First-principles data

At the r2SCAN+U level, K$_{3}$Cr$_{3}$TiO$_{8}$ [R$\bar{3}$m] shows an energy above the convex hull of 20 meV/atom and a ρ$_{calc}$ of 3.92 g/cm3. Experiment gives PS (α, C2/c) a density of 2.22 g/cm³. According to r2SCAN+rVV10, PS [P21/c] has an energy above the convex hull of 0.0 meV/atom, a cohesive energy (E$_{coh}$) of 3.49 eV/atom and a ρ$_{calc}$ of 2.18 g/cm3. In experiments on Mg3B7O13Cl (boracite, Pca21), the density is 2.95 g/cm³. At the r²SCAN level, Mg3B7O13Cl [F-43c] shows an energy above the convex hull of 8 meV/atom, a cohesive energy (E$_{coh}$) of 6.33 eV/atom and a ρ$_{calc}$ of 2.98 g/cm3. According to r2SCAN+rVV10, Rb$_{3}$Nd$_{2}$AcS$_{6}$ [C2/m] (remark: 4f levels left out) has an energy above the convex hull of 5 meV/atom and a ρ$_{calc}$ of 4.42 g/cm3. Experimentally, AgTe2Tm (P-421m) has a density of 7.78 g/cm³ (tetragonal, AgGdTe2 type, X-ray). According to r2SCAN+rVV10, AgTe2Tm [#113] (remark: 4f levels left out) has an energy above the convex hull of 0.0 meV/atom, a ρ$_{calc}$ of 7.80 g/cm3 and a formation enthalpy with spin-orbit coupling of -1.038 eV/atom. According to r2SCAN+U, rubidium hexafluorocobaltate(III) [P$\bar{1}$] has an energy above the convex hull of 0.0 meV/atom and a ρ$_{calc}$ of 3.92 g/cm3. According to r²SCAN, Mg$_{2}$InOsO$_{6}$ [R3] has an energy above the convex hull of 33 meV/atom, a cohesive energy (E$_{coh}$) of 5.13 eV/atom, a ρ$_{calc}$ of 6.76 g/cm3 and a formation enthalpy with spin-orbit coupling of -2.033 eV/atom. At the r2SCAN+rVV10 level, Cs$_{2}$TiBr$_{4}$F$_{2}$ [C2/m] shows an energy above the convex hull of 42 meV/atom, a cohesive energy (E$_{coh}$) of 3.91 eV/atom and a ρ$_{calc}$ of 4.24 g/cm3.